First-principles data

- Bi12GeO20 (space group I23), Sn on Bi's site, in the growth that favours it most: r2SCAN with HSE06 band edges ΔE_f(q = 0) with the Fermi energy at the VBM 1.84 eV, ΔE_f(q = -1) with the Fermi energy at the VBM 3.64 eV
- K2NiF4-type Sr2SnO4 (space group I4/mmm), Sr self-interstitial, at the allowed chemical potentials that minimize its formation energy: r2SCAN with HSE06 band edges (remark: further charges may be stable) ΔE_f(q = +2) with the Fermi energy at the VBM -2.12 eV, ΔE_f(q = +1) with the Fermi energy at the VBM 2.35 eV, ΔE_f(q = 0) with the Fermi energy at the VBM 6.84 eV
- monoclinic Ag2Al2Te3S (space group C2), Si atom occupying an Al lattice site, at the allowed chemical potentials that minimize its formation energy: r2SCAN+rVV10 with HSE06 band edges ΔE_f(q = +1) with the Fermi energy at the VBM -0.27 eV, ΔE_f(q = 0) with the Fermi energy at the VBM 1.39 eV, ΔE_f(q = -1) with the Fermi energy at the VBM 2.81 eV
- tetragonal CdBeTe2 (space group I-42d), Cd antisite on the Te site, at the allowed chemical potentials that minimize its formation energy: r2SCAN+rVV10 with HSE06 band edges ΔE_f(q = -4) with the Fermi energy at the VBM 13.13 eV
- rhombohedral LaAlO3, Al vacancy defect, at the allowed chemical potentials that minimize its formation energy: r2SCAN with HSE06 band edges (remark: further charges may be stable) ΔE_f(q = +3) with the Fermi energy at the VBM 3.81 eV, ΔE_f(q = +2) with the Fermi energy at the VBM 4.34 eV, ΔE_f(q = +1) with the Fermi energy at the VBM 4.75 eV, ΔE_f(q = 0) with the Fermi energy at the VBM 5.97 eV, ΔE_f(q = -1) with the Fermi energy at the VBM 7.12 eV, ΔE_f(q = -2) with the Fermi energy at the VBM 7.87 eV
- tetragonal Mg2CdZnS4 (space group I-42m), Zn vacancy defect, at the allowed chemical potentials that minimize its formation energy: r2SCAN with HSE06 band edges (remark: further charges may be stable) ΔE_f(q = +4) with the Fermi energy at the VBM 1.43 eV, ΔE_f(q = +3) with the Fermi energy at the VBM 1.19 eV, ΔE_f(q = +2) with the Fermi energy at the VBM 1.21 eV, ΔE_f(q = 0) with the Fermi energy at the VBM 2.85 eV, ΔE_f(q = -1) with the Fermi energy at the VBM 3.82 eV, ΔE_f(q = -2) with the Fermi energy at the VBM 5.77 eV
- tetragonal Ta2RuPtSn2 (space group I-42d), N atom occupying a Sn lattice site, at the allowed chemical potentials that minimize its formation energy: r2SCAN with HSE06 band edges ΔE_f(q = +1) with the Fermi energy at the VBM 5.87 eV, ΔE_f(q = 0) with the Fermi energy at the VBM 6.11 eV, ΔE_f(q = -1) with the Fermi energy at the VBM 6.50 eV, ΔE_f(q = -2) with the Fermi energy at the VBM 7.39 eV, ΔE_f(q = -3) with the Fermi energy at the VBM 8.45 eV
- 1T-HfS2, Sc atom occupying a Hf lattice site, at the allowed chemical potentials that minimize its formation energy: r2SCAN+rVV10 with HSE06 band edges ΔE_f(q = +1) with the Fermi energy at the VBM 1.83 eV, ΔE_f(q = 0) with the Fermi energy at the VBM 1.18 eV, ΔE_f(q = -1) with the Fermi energy at the VBM 1.21 eV